| compound | symmetry | functional | result |
|---|---|---|---|
| triclinic cerium ultraphosphate | - | r2SCAN+U | absolute difference between majority- and minority-spin VBM energies 2.81 eV; onset of opposite-spin states above the bottom of the conduction band 0.87 eV |
| CaScGa | Pnma | DFT (r2SCAN) | energy above the hull (EAH) 32 meV atom⁻¹; E_coh per atom 3.45 eV per atom; crystal density 3.44 g/cm3 |
| ZnTi2(PO4)3 | R-3c | r2SCAN+U | absolute value of the nuclear quadrupole coupling constant of titanium 26.1 MHz; frequency of the uppermost Ti NQR line 5.60 MHz; zz component of the P electric-field-gradient tensor in its principal axis system 1.08 ×10²¹ V/m²; asymmetry parameter η of the P EFG tensor 0.54 |
| Tl5ScS4 | C2/m | r2SCAN+rVV10 | ΔHf -0.87 eV per atom |